Calculated properties

Compound & Space group & Case & Theory & Remark & Result \\
\hline
Rb2SiS3 & C2/m & at 300 K & r²SCAN+rVV10 & - & lattice thermal conductivity along the a axis within a single 100 nm grain 0.61 W/m·K; κ$_{L}$ ∥ b (within one 100 nm grain) 0.89 W/m·K; single-grain lattice thermal conductivity κ$_{l}$ (c axis, 100 nm grain) 0.54 W/m·K \\
BaNbNO$_{2}$ & P4mm, #99 & - & DFT-PBEsol & without LO-TO splitting & highest Γ-point phonon frequency 752 cm⁻¹ \\
Ba$_{5}$Pt$_{2}$In & I4/mcm, #140 & - & DFT (r2SCAN) & - & minimum Pt–Pt interatomic distance 2.94 angstrom; Ba–Pt nearest-neighbor distance 3.32 angstrom; Ba–In nearest-neighbor distance 3.72 angstrom \\
Y$_{2}$IrNi$_{3}$As$_{4}$ & P$\bar{4}$m2, #115 & Pb on the As site ($\mathrm{Pb_{As}}$) (site 1 of 3), 1 of 16 replaced & LAK & doubtful: it includes the strain energy of another functional's geometry & energy of substitution 2.1 eV \\
SiTe & Cmc21 & - & hybrid DFT (HSE06) & - & calculated single-layer band gap 1.12 eV \\
BaAu$_{2}$As$_{2}$ & C2/m, #12 & - & DFT (r2SCAN) & - & real part of the dielectric function at 633 nm 4.8; imaginary dielectric function ε$_{2}$(633 nm) 17 \\
TaNi$_{2}$ & Immm, #71 & - & DFT-PBEsol & - & polycrystalline shear wave velocity 2.562 km/s; elastic-constant Debye temperature T$_{D}$ 366.3 K \\
hexagonal La2O3 & P-3m1 & Al on La's site next to Sr on La's site & hybrid DFT (HSE06) & the host may rearrange around Al_La–Sr_La(+1); the host may rearrange around Sr_La(+1) & complex binding energy for Fermi level at the host's own trapped hole's level (positive means attraction) 0.34 eV \\
NiSi2 on In2AsP(001) & - & - & r²SCAN with HSE06 band edges & this method failed a lab check: a barrier's change between two contacts on one III–V crystal; this method failed a lab check: a barrier's change between two nitrides or other such compounds on Si or Ge & Schottky barrier height for electrons 0.16 eV; Schottky barrier height for holes 0.59 eV \\
Ir$_{2}$Zn$_{3}$Ga & C2/c, #15 & - & DFT (r2SCAN) & - & ρλ product along the least favorable axis 21.1 ×10⁻¹⁶ Ω m² \\
BaSr$_{2}$Zn$_{6}$ & P6/mmm, #191 & - & DFT (r2SCAN) & - & unsigned quadrupole coupling constant (QCC) of Sr 16.4 MHz; highest pure quadrupole resonance frequency of strontium 2.74 MHz; zinc electric field gradient (V$_{zz}$) 6.77 ×10²¹ V/m²; electric field gradient asymmetry η at the zinc nucleus 0.05; unsigned quadrupole coupling constant (QCC) of Zn 20.0 MHz; highest pure quadrupole resonance frequency of zinc 5.99 MHz \\
CaZr0.5Ge0.5O3/PbTiO3 on CaZr0.5Ge0.5O3(001) & - & - & a dielectric-dependent hybrid + spin-orbit coupling & - & valence band offset (CaZr$_{0.5}$Ge$_{0.5}$O$_{3}$ relative to PbTiO$_{3}$) -1.86 eV; calculated E$_{g}$(CaZr$_{0.5}$Ge$_{0.5}$O$_{3}$) 6.66 eV; calculated E$_{g}$(PbTiO$_{3}$) 2.32 eV \\
Ba2MnV2O8(OH) & P21/m & - & r²SCAN+U & - & effective density of states in the valence band at 300 K 2.2e+20 cm^-3; VB1–VB2 splitting in the spin channel of the VBM 0.42 eV; energy separation between the spin-up and spin-down valence-band maxima 1.03 eV \\
a-Ge$_{45}$Te$_{39}$Se$_{16}$ & - & - & DFT (r2SCAN) & a learned potential made the glass & static dielectric constant 23.803 \\
CaMgZnIn & F-43m & - & DFT (r2SCAN) & - & reflectivity for light of wavelength 450 nm 54 %; reflectivity for light of wavelength 550 nm 77 %; reflectivity for light of wavelength 633 nm 78 %; reflectivity for light of wavelength 650 nm 78 % \\
Sr$_{3}$Mg$_{4}$Au$_{4}$ & Immm, #71 & - & DFT (r2SCAN) & - & width of the energy range where the principal components of Re ε differ in sign 0.00 eV; average imaginary part of the interband relative permittivity (800–2500 nm) 50 \\